When tetragonal ZrPt2Ni (I4/mmm) is calculated with GGA-PBEsol, the volume of the conventional unit cell (8 atoms) is 120.4 Å³.
When TiPtAs (P-62m) is calculated with r2SCAN+rVV10, the volume of the conventional unit cell is 142.6 Å³ and the number of atoms in the cell is 9.
When monoclinic Ta3WO8 (C2/m) is calculated with GGA-PBEsol, the volume of the conventional unit cell is 276.5 Å³ and the number of formula units Z is 2.
We ran PET-MAD-S 1.6 (machine-learned potential) on rhombohedral Li5HF4 (R-3m) and found that its volume of the conventional unit cell (hexagonal axes) is 239.7 Å³ and its number of atoms in the cell is 30.
When tetragonal KLaHf2O6 (P4/mmm) is calculated with revPBE, the volume of the conventional unit cell is 144.0 Å³ and the number of formula units Z is 1.
We ran GGA-PBE on tetragonal La6GaAs (P4/mmm) and found that its volume of the conventional unit cell is 235.8 Å³ and its number of atoms in the cell is 8.
We ran r²SCAN on Nb2BeBP (Pmm2) and found that its volume of the conventional unit cell (Z = 1) is 62.35 Å³ and its volume per atom is 12.47 Å³.
We ran r²SCAN on Pt4Ga3Ge4 (R3m) and found that its volume of the conventional unit cell (hexagonal axes) is 573.5 Å³ and its number of atoms in the cell is 33.
When orthorhombic NaTlSeTe (I2_12_12_1) is calculated with GGA-PBEsol, the volume of the conventional unit cell is 557.9 Å³ and the number of formula units Z is 4.
When trigonal Pt2Pd3Si4 (P3m1) is calculated with mBEEF, the volume of the conventional unit cell (9 atoms) is 141.3 Å³.
We ran r2SCAN+rVV10 on hexagonal Sc4Zr5S9 (P-6m2) and found that its volume of the conventional unit cell is 319.1 Å³, its number of formula units Z is 1 and its volume per atom is 17.73 Å³.
When rhombohedral CaPbS2 (R-3m) is calculated with r²SCAN, the volume of the conventional unit cell (hexagonal axes) is 300.4 Å³ and the number of atoms in the cell is 12.
We ran HSE06 on hexagonal KBC (P6_3/mmc) and found that its volume of the conventional unit cell (6 atoms) is 69.17 Å³.
When zinc-blende GaAs is calculated with GFN1-xTB (tight binding), the volume of the conventional unit cell is 192.5 Å³ and the number of formula units Z is 4.
We ran rev-vdW-DF2 on BaLa2Nb2O9 (I4/mmm) and found that its volume of the conventional unit cell (Z = 2) is 396.2 Å³.
We ran optB88-vdW on ScAuAg (P4/mmm) and found that its volume of the conventional unit cell is 111.3 Å³ and its number of formula units Z is 2.
We ran r²SCAN on orthorhombic TiPtSi (Pnma) and found that its volume of the conventional unit cell (12 atoms) is 177.0 Å³.
When monoclinic TiAu6 (P2_1/m) is calculated with r²SCAN, the volume of the conventional unit cell (14 atoms) is 240.8 Å³.
We ran LDA on hexagonal Sc3Cu2Ag3 (P-62m) and found that its volume of the conventional unit cell (Z = 1) is 133.7 Å³ and its volume per atom is 16.71 Å³.
We ran PET-OMat-S (machine-learned potential) on hexagonal LaPbGe (P-6m2) and found that its volume of the conventional unit cell is 87.54 Å³ and its number of atoms in the cell is 3.
When monoclinic Hf8Zr3TiN4 (C2/m) is calculated with PET-MAD-S 1.6 (machine-learned potential), the volume of the conventional unit cell is 550.3 Å³ and the number of atoms in the cell is 32.
We ran SOGGA on tetragonal BaCu2AsP (I4mm) and found that its volume of the conventional unit cell (Z = 2) is 187.5 Å³.
We ran r2SCAN+rVV10 on monoclinic ZnFeAuSe3 (Cm) and found that its volume of the conventional unit cell is 556.8 Å³ and its number of atoms in the cell is 24.
When Ti2TaNbN4 (I4/mmm) is calculated with r2SCAN+SOC, the volume of the conventional unit cell is 162.1 Å³, the number of atoms in the cell is 16 and the volume per atom is 10.13 Å³.